[r²SCAN] tetragonal germanium dioxide, +1% biaxial strain in the (001) plane, other dimensions held: strain energy = 2.689 meV atom⁻¹, average in-plane stress (tensile positive) = 5.114 GPa
[r2SCAN+U] SrV2(P2)(PO4)2 [C2/m]: cell volume per atom = 15.6 A^3/atom
[r2SCAN+rVV10] LaTe2O5Cl [P-1]: min. optical phonon freq. (Γ point) = 30 1/cm, highest Γ-point phonon frequency including LO–TO splitting = 786 1/cm, minimum principal static dielectric constant ε_s,min = 7.89
[LAK] NaMg4AlP4 [P-3m1]: cell volume per atom = 20.1 A^3/atom
[r²SCAN] MnMo2O7 [P312]: heat of formation = -2.07 eV atom⁻¹
[GGA-PBE] ScTaMn4 [P-6m2], +2.4% biaxial strain in the (0001) plane, other dimensions held: D(E) averaged from about 0.4 eV below to about 0.4 eV above E_F = 1.341 states/eV per atom
[r²SCAN] Bi2Ni3Mn2O12 [R3]: largest atomic magnetic moment = 2.64 μB, magnetic polarization J = 0.46 T, ferromagnetic stabilization energy relative to the lowest competing magnetic order = -20.1 meV per magnetic atom
[rev-vdW-DF2] TaBr2Cl3 [Pmmn]: volumetric mass density = 3.72 g cm⁻³, E_hull (compound itself excluded from the hull) = 54 meV atom⁻¹